First-principles data

With r2SCAN, we obtain for Li3TiV2O6 [P-1] a Néel temperature TN of 187 K, a magnetic transition temperature (MFA) of 973 K, a Curie–Weiss θ of -369 K, a spin-wave bandwidth of 298 meV and a maximum spin-wave velocity of 66 km/s.
With PBE0, we obtain for Al on Si's site next to F on O's site in Si2N2O [Cmc21] a (0/−2) thermodynamic transition level above the valence band edge of 5.27 eV.